HSE06 hybrid DFT predicts that BaLa<sub>2</sub>Cu in P4mm (keeping the BaLa<sub>2</sub>Ag lattice) has a N(E) within ~0.2 eV of E<sub>F</sub> of 1.215 states/eV per atom and an average Fermi velocity of 2.456 10⁵ m/s.
GGA-PBEsol predicts that NbAu<sub>2</sub>Co in P4/mmm (keeping the NbIr<sub>2</sub>Co lattice) has a N(E) within ~0.2 eV of E<sub>F</sub> of 1.591 states/eV per atom, an average Fermi velocity of 2.043 10⁵ m/s and a largest single-site spin moment (m<sub>max</sub>) of 0.000 μB.
TASK gives FeCuZn<sub>6</sub> in P4/mmm (remark: not the ground state) a N(E) within ~0.2 eV of E<sub>F</sub> of 0.325 states/eV per atom, a spin polarization around the Fermi energy of -45.28 % and a largest single-site spin moment (m<sub>max</sub>) of 2.765 μB.
r²SCAN+SOC gives an YbPb<sub>3</sub>(111) slab in Pm-3m (d<sub>slab</sub> = 8.3 Å) (remark: doubtful) a N(E) within ~0.2 eV of E<sub>F</sub> of 2.376 states/eV per atom.